cubic spinel Zn2GeO4 (space group Fd-3m) was studied in r2SCAN, where its total magnetic moment equals 0.00 μB per formula unit.

C20H34N4O18U2 (space group P-1) was studied in r²SCAN+rVV10, where its total magnetization equals 0.00 μB per formula unit.

Within r²SCAN+U, BiNiO4 (space group I41md) is found to have a total spin moment of 1.00 μB per formula unit.

Pb2InF7 (space group Cm) was studied in r²SCAN+rVV10, where its magnetic moment equals 0.00 μB per formula unit.

Within r2SCAN, tetragonal YSi2 is found to have a total spin moment of 0.00 μB per formula unit.

Within PBE, Cr2OSe (space group P-4m2) (remark: not the ground state) is found to have a magnetic moment per formula unit of 5.8 μB.

Within r²SCAN+U+rVV10, Mn7Cl12 (space group R-3m) (remark: the magnetic order is undecided) is found to have a magnetic moment of 25.00 μB/formula unit.

Within BEEF-vdW, SiO2 (space group C2/m) is found to have a total magnetic moment of 0.00 μB per formula unit.

Within r2SCAN, Zr2AsP3 (space group P4/nmm) is found to have a total spin moment per formula unit of 0.00 μB.

Within r²SCAN+rVV10, NaAcS2 (space group R-3m) is found to have a net moment per formula unit of 0.00 μB.

Within r²SCAN+U+rVV10, FeGaO3 (space group R-3) is found to have a total magnetic moment per formula unit of 0.00 μB.

Within r2SCAN, TaWMo (space group I4mm) is found to have a magnetic moment of 0.00 μB per formula unit.

Within LAK, orthorhombic perovskite LaCrO3 (remark: not the ground state) is found to have a total spin moment of 3.0 μB per formula unit.

Within r²SCAN+rVV10, BaIn2Ge2As2 (space group P-3m1) is found to have a total magnetic moment per formula unit of 0.00 μB.

Ba4ZrTi3O12 (space group R3m) was studied in r²SCANh, where its net moment equals 0.00 μB/formula unit.

Within r2SCAN, SrSi2 (space group P42/mmc) is found to have a total spin moment per formula unit of 0.00 μB.

Within r²SCAN+U, α-SrCr2O4 is found to have a magnetic moment of 0.00 μB per formula unit.

LaCoO3 (space group R-3c) was studied in RPBE (remark: other calculations of this phase find no net moment), where its net moment per formula unit equals 1.30 μB.

Ru3Co5 (space group Pmm2) was studied in r2SCAN (remark: another spin order may be lower), where its magnetic moment equals 7.59 μB per formula unit.

CrPCl (space group P3m1) was studied in rev-vdW-DF2 (remark: another spin order may be lower), where its net moment per formula unit equals 2.00 μB.

Pt2Be3 (space group I4/mmm) was studied in r²SCAN+rVV10, where its magnetic moment equals 0.00 μB per formula unit.

CoAg6Al (space group P4/mmm) was studied in r2SCAN, where its magnetic moment equals 0.00 μB/formula unit.

Co2PdAu5Ni6 (space group C2) was studied in HSE06 (remark: another spin order may be lower), where its magnetic moment per formula unit equals 10.01 μB.

Within r2SCAN, FeIn2Si (space group P21/m) is found to have a total magnetic moment of 0.00 μB per formula unit.